## AgLaSe₃Sr (#62)
r2SCAN+rVV10 results
distance to the convex hull: 35 meV atom⁻¹
atomisation energy per atom: 4.69 eV atom⁻¹
ρ_calc: 5.68 g/cc

## IrO₉P₃ (#2)
r2SCAN meta-GGA results
distance to the convex hull: 0.0 meV atom⁻¹
atomisation energy per atom: 5.24 eV atom⁻¹
ρ_calc: 3.93 g/cc
formation energy with SOC: -1.949 eV atom⁻¹